Simulation summary

r2SCAN meta-GGA run on tetragonal MgIr4Al3 (space group P4/mmm) finished: plasma frequency = 6.08 eV, rms Fermi velocity = 12.1 ×10⁵ m/s, resistivity times mean free path = 16.4 ×10⁻¹⁶ Ω m², lowest plasma frequency = 5.99 eV, highest plasma frequency = 6.12 eV, resistivity times mean free path along best axis = 16.0 ×10⁻¹⁶ Ω m²
r2SCAN meta-GGA run on MgBeSi2As4 (space group I-4), -1% biaxial strain in the (001) plane finished: volume = 20.9 Å³/atom
HSE06 hybrid DFT run on rhombohedral Hf2Se3 (space group R-3) finished: calculated band gap = 0.00 eV
DFT-LDA run on tetragonal Ba2CoAuN (space group P4/mmm), under 3 GPa finished: volume = 21.1 Å³/atom